Calculated properties

In5 Si1 Sr5 (space group P-6m2); DFT-r2SCAN; Sr 4d contribution to N(EF) in states per eV per Sr atom 0.35; In 5s contribution to N(EF) in states per eV per In atom 0.027; In 5p contribution to N(EF) in states per eV per In atom 0.37; Si 3p contribution to N(EF) in states per eV per Si atom 0.66
N6 Ta2 Y3 (space group I4/mmm); DFT-r2SCAN; Y 4d contribution to N(EF) in states per eV per Y atom 0.13; Ta 5d contribution to N(EF) in states per eV per Ta atom 0.24; N 2p contribution to N(EF) in states per eV per N atom 0.037
Ti8C2N3 (space group C2/m); DFT-r2SCAN; Ti 3d contribution to N(EF) in states per eV per Ti atom 0.76; C 2p contribution to N(EF) in states per eV per C atom 0.047; N 2p contribution to N(EF) in states per eV per N atom 0.047
Ir3 Mn1 Si4 Zr2 (space group P-4m2); DFT-r2SCAN; Zr 4d contribution to N(EF) in states per eV per Zr atom 0.60; Mn 3d contribution to N(EF) in states per eV per Mn atom 0.34; Ir 5d contribution to N(EF) in states per eV per Ir atom 0.27; Si 3p contribution to N(EF) in states per eV per Si atom 0.20
Zr5Ni2Ir (space group I4/mcm); DFT-r2SCAN; Zr 4d contribution to N(EF) in states per eV per Zr atom 1.14; Ni 3d contribution to N(EF) in states per eV per Ni atom 0.71; Ir 5d contribution to N(EF) in states per eV per Ir atom 0.33
Cu2 Mg3 (space group P4/mbm); DFT-r2SCAN; Cu 3d contribution to N(EF) in states per eV per Cu atom 0.041
Cr2HfS4 (space group C2/m); DFT-r2SCAN; Cr 3d contribution to N(EF) in states per eV per Cr atom 0.64; Hf 5d contribution to N(EF) in states per eV per Hf atom 0.76; S 3p contribution to N(EF) in states per eV per S atom 0.14
Au4 Cu4 In1 (space group I4/m); DFT-r2SCAN; Cu 3d contribution to N(EF) in states per eV per Cu atom 0.077; Au 5d contribution to N(EF) in states per eV per Au atom 0.060; In 5s contribution to N(EF) in states per eV per In atom 0.12; In 5p contribution to N(EF) in states per eV per In atom 0.33
Sc3Hf4TiN8 (space group R-3m); DFT-r2SCAN; Sc 3d contribution to N(EF) in states per eV per Sc atom 0.29; Hf 5d contribution to N(EF) in states per eV per Hf atom 0.32; Ti 3d contribution to N(EF) in states per eV per Ti atom 1.28; N 2p contribution to N(EF) in states per eV per N atom 0.080
CaAgAuIn (space group F-43m); DFT-r2SCAN; Ca 3d contribution to N(EF) in states per eV per Ca atom 0.40; Ag 4d contribution to N(EF) in states per eV per Ag atom 0.045; Au 5d contribution to N(EF) in states per eV per Au atom 0.080; In 5s contribution to N(EF) in states per eV per In atom 0.053; In 5p contribution to N(EF) in states per eV per In atom 0.66
Ca5 Na1 O6 (space group C2/m); DFT-r2SCAN; Ca 3d contribution to N(EF) in states per eV per Ca atom 0.052; O 2p contribution to N(EF) in states per eV per O atom 1.19
La12Co2Ir5 (space group C2/m); DFT-r2SCAN; La 5d contribution to N(EF) in states per eV per La atom 0.81; La 4f contribution to N(EF) in states per eV per La atom 0.076; Co 3d contribution to N(EF) in states per eV per Co atom 0.36; Ir 5d contribution to N(EF) in states per eV per Ir atom 0.19